{"compound": "rock-salt ZnTe", "space_group": "Fm-3m", "method": "PET-OMAD-S (machine-learned potential)", "cell volume (8 atoms) [Å³]": 181.4}
{"compound": "orthorhombic Ba2 O7 Sr1 Ti2", "space_group": "Cmmm, No. 65", "method": "DFT-PBEsol", "unit cell volume (Z = 4) [Å³]": 655.2, "volume per atom [Å³]": 13.65}
{"compound": "Cu3Ti-type Cu3Sn", "method": "SevenNet-0 (machine-learned potential)", "unit cell volume (Z = 2) [Å³]": 115.7}
{"compound": "YIn2GaAs4", "space_group": "Pmm2", "method": "DFT-PBE", "conventional cell volume (8 atoms) [Å³]": 185.8, "volume per atom [Å³]": 23.22}
{"compound": "La16CuIr7O48", "space_group": "P-1", "method": "DFT (r2SCAN)", "cell volume (Z = 1) [Å³]": 1049}
{"compound": "orthorhombic Be2 Ir1 Nb2", "space_group": "Immm, No. 71", "method": "DFT-PBEsol", "cell volume V [Å³]": 129.9, "number of atoms in the cell": 10}
{"compound": "monoclinic Co1 Cu1 S2", "space_group": "P2_1/m, No. 11", "method": "LDA+U", "cell volume V (8 atoms) [Å³]": 120.7}
{"compound": "WVGeSi3", "space_group": "Cm", "method": "hybrid DFT (HSE06)", "cell volume (Z = 2) [Å³]": 160.1, "volume per atom [Å³]": 13.34}
{"compound": "tetragonal Bi1 Li1 O8 W2", "space_group": "I-4, No. 82", "method": "WC", "volume of the unit cell [Å³]": 307.8, "number of atoms in the cell": 24, "volume per atom [Å³]": 12.82}
{"compound": "hexagonal As1 Li8 Mg1", "space_group": "P6_3mc, No. 186", "method": "DFT-PBE", "conventional cell volume [Å³]": 364.8, "number of atoms in the cell": 20, "volume per atom [Å³]": 18.24}
{"compound": "AlPO4", "space_group": "P-6", "method": "DFT (r2SCAN)", "volume of the conventional unit cell [Å³]": 293.0, "number of atoms in the cell": 18, "volume per atom [Å³]": 16.28}
{"compound": "orthorhombic sodium nitrite", "space_group": "Imm2, No. 44", "method": "PBE+D3(BJ)", "unit cell volume (Z = 2) [Å³]": 108.1}
{"compound": "monoclinic rubidium dititanate", "space_group": "C2/m, No. 12", "method": "r²SCAN+U", "cell volume [Å³]": 300.1, "number of atoms in the cell": 18}
{"compound": "orthorhombic Al6 B1", "space_group": "Cmcm, No. 63", "method": "DFT (r2SCAN)", "cell volume (Z = 20) [Å³]": 2051}
{"compound": "monoclinic Ca3 Mg2 Pd4", "space_group": "C2/m, No. 12", "method": "DFT (r2SCAN)", "unit cell volume [Å³]": 398.7, "number of formula units Z": 2}
{"compound": "Sr2CuS3", "space_group": "Immm", "method": "DFT (r2SCAN)", "volume of the conventional unit cell (12 atoms) [Å³]": 283.6, "volume per atom [Å³]": 23.63}
{"compound": "rhombohedral Mg1 O6 Sn2 Zn1", "space_group": "R3, No. 146", "method": "DFT (LDA)", "unit-cell volume (hexagonal axes, 30 atoms) [Å³]": 328.3}
{"compound": "tetragonal Ca1 O6 Sr1 Ti1 Zr1", "space_group": "P-42c, No. 112", "method": "PET-OMAD-S (machine-learned potential)", "unit-cell volume [Å³]": 247.0, "number of formula units Z": 2, "volume per atom [Å³]": 12.35}
{"compound": "SrBi", "space_group": "Pm-3m", "method": "DFT (LDA)", "unit-cell volume [Å³]": 65.30, "number of formula units Z": 1}
{"compound": "tetragonal In1 Pd2 Pt1", "space_group": "P4/mmm, No. 123", "method": "LAK", "unit cell volume (Z = 1) [Å³]": 68.95}
{"compound": "monoclinic Ca1 Cl4 Tl2", "space_group": "C2/m, No. 12", "method": "SevenNet-l3i5 (machine-learned potential)", "volume of the unit cell (Z = 2) [Å³]": 447.5}
{"compound": "IrPt3", "space_group": "Pm-3m", "method": "DFT-PBE", "unit cell volume [Å³]": 61.31, "number of formula units Z": 1}
{"compound": "tetragonal Ag1 Al1 O4 Zn2", "space_group": "I-42m, No. 121", "method": "DFT (r2SCAN)", "cell volume [Å³]": 193.8, "number of formula units Z": 2}
{"compound": "tetragonal Bi1 Pd5 Te1", "space_group": "P4/mmm, No. 123", "method": "DFT (r2SCAN)", "conventional cell volume [Å³]": 129.0, "number of formula units Z": 1}
{"compound": "TiCuAl", "space_group": "P63/mmc", "method": "DFT (r2SCAN)", "unit-cell volume (6 atoms) [Å³]": 87.60}
{"compound": "Co2Os3Ir4C", "space_group": "P-3m1", "method": "DFT-PBEsol", "volume of the conventional unit cell (10 atoms) [Å³]": 124.0}
{"compound": "beta-Mn2V2O7", "space_group": "C2/m", "method": "DFT (LDA)", "unit cell volume [Å³]": 253.6, "number of atoms in the cell": 22}
{"compound": "cubic phosphine", "space_group": "P2_13, No. 198", "method": "r²SCAN+D4", "cell volume [Å³]": 221.4, "number of atoms in the cell": 16}
{"compound": "wurtzite mercury sulfide", "space_group": "P6_3mc, No. 186", "method": "Stillinger-Weber (force field)", "cell volume (Z = 2) [Å³]": 100.5}
{"compound": "cubic I1 Ir1 Se1", "space_group": "F-43m, No. 216", "method": "rev-vdW-DF2", "unit-cell volume [Å³]": 1301, "number of atoms in the cell": 48}
{"compound": "orthorhombic As3 Ga4 P1", "space_group": "Amm2, No. 38", "method": "PET-OMat-S (machine-learned potential)", "unit cell volume [Å³]": 368.9, "number of formula units Z": 2}
{"compound": "orthorhombic O4 Sn1 Ti1", "space_group": "Cmmm, No. 65", "method": "DFT (r2SCAN)", "unit cell volume [Å³]": 135.2, "number of formula units Z": 2}